{"formula": "hexagonal YbCdGe", "sg": "P6̄2m, hexagonal", "xc": "DFT-r2SCAN", "Bader partial charge averaged over Yb sites [e]": 1.35, "Bader partial charge averaged over Cd sites [e]": -0.09, "Bader partial charge averaged over Ge sites [e]": -1.26}
{"formula": "tetragonal PtO", "sg": "P4₂/mmc, tetragonal", "xc": "DFT-r2SCAN", "bulk modulus divided by modulus of rigidity": 4.65, "compressional wave velocity [km s⁻¹]": 4.47, "vt [km s⁻¹]": 1.83, "average sound velocity [km s⁻¹]": 2.07, "Debye characteristic temperature [K]": 262, "κL,min [W/(m·K)]": 0.82}